DFT results

1. Se<sub>9</sub>Sn<sub>2</sub>Sr<sub>4</sub> (space group #55): r2SCAN+rVV10 mean electron mass 0.60 m_e
2. KHg3F7 (space group C2/m): r²SCAN mean electron mass 0.44 m_e
3. Hg<sub>2</sub>InLiS<sub>2</sub>Se<sub>2</sub> (space group #5), (1+1) SL: rSCAN mean electron mass 0.14 m_e
4. Cl<sub>5</sub>HgMnRb (space group #15): r2SCAN+U+rVV10 mean electron mass 0.75 m_e
5. Cd<sub>2</sub>Pb<sub>2</sub>S<sub>3</sub>Se (space group #25): GGA-PBEsol mean electron mass 0.33 m_e
6. Ca<sub>5</sub>S<sub>3</sub>SeTe (space group #8): WC (remark: doubtful) mean electron mass 0.40 m_e
7. N<sub>2</sub>O<sub>3</sub>Ti<sub>3</sub> (space group #8): r²SCAN mean electron mass 1.40 m_e
8. GeHO<sub>5</sub>P (space group #14): r²SCAN mean electron mass 0.49 m_e
9. I2Br (space group C2), +1% uniaxial strain along [100], other dimensions held: SOGGA mean electron mass 0.72 m_e
10. Bi<sub>4</sub>Fe<sub>3</sub>MnO<sub>12</sub> (space group #1): r2SCAN+U mean electron mass 8.20 m_e
11. O<sub>7</sub>P<sub>2</sub>Re (space group #4): r²SCAN mean electron mass 5.50 m_e
12. BaCrMg<sub>2</sub>N<sub>4</sub> (space group #31): r²SCAN mean electron mass 3.70 m_e
13. BaO<sub>5</sub>PbSr<sub>2</sub> (space group #111): MS1 mean electron mass 0.43 m_e
14. cubic perovskite strontium metasilicate: r²SCAN mean electron mass 0.34 m_e
15. C<sub>14</sub>H<sub>14</sub>N<sub>4</sub>O<sub>4</sub> (space group #2), +3% equibiaxial strain in (100): r2SCAN+D3(BJ) (remark: doubtful) mean electron mass 4.87 m_e
16. vacancy-ordered double perovskite Br<sub>6</sub>Cs<sub>2</sub>Ru: r2SCAN+rVV10 mean electron mass 2.70 m_e
17. AmMnO<sub>6</sub>Sr<sub>2</sub> (space group #225): r2SCAN+U mean electron mass 2.50 m_e
18. KMnRbS<sub>3</sub> (space group #2): r2SCAN+rVV10 mean electron mass 3.10 m_e
19. BrCl<sub>2</sub>In (space group #2): r2SCAN+rVV10 mean electron mass 0.52 m_e
20. InAlTe3 (space group Cmc21): DFT-LDA mean electron mass 0.63 m_e
21. NNiOSc (space group #123): r²SCAN mean electron mass 1.10 m_e
22. Rb2LiUSe4 (space group P2/m): r2SCAN+rVV10 mean electron mass 9.00 m_e
23. CoSn(PO4)2 (space group P21/m): r2SCAN+U mean electron mass 0.63 m_e
24. 8H perovskite Ba<sub>4</sub>NaO<sub>12</sub>Ru<sub>3</sub>: r²SCAN mean electron mass 5.80 m_e
25. LaSe<sub>4</sub>U (space group #12): r2SCAN+rVV10 mean electron mass 7.50 m_e
26. Br<sub>2</sub>HLu (space group #194): DFT-LDA (remark: doubtful) mean electron mass 0.71 m_e
27. N<sub>8</sub>SnZr<sub>5</sub> (space group #216): GGA-PBEsol mean electron mass 0.52 m_e
28. HfNa<sub>2</sub>Rb<sub>2</sub>S<sub>4</sub> (space group #21): GGA-PBEsol mean electron mass 0.49 m_e
29. Ba3Al2ZrO8 (space group P-3m1): r²SCAN mean electron mass 2.20 m_e
30. AgInS<sub>4</sub>Zn<sub>2</sub> (space group #121): HSE06 with spin-orbit coupling where it matters, over all directions mean electron mass 0.20 m_e
31. FePSe (space group #14), [001] axis strained uniaxially by -1.5%: GGA-PBEsol (remark: doubtful: the gap is so narrow that the bands may be inverted) mean electron mass 1.86 m_e
32. beta-NaFeO2-type zinc germanium nitride, [001] axis strained uniaxially by +2%: GGA-PBEsol mean electron mass 0.17 m_e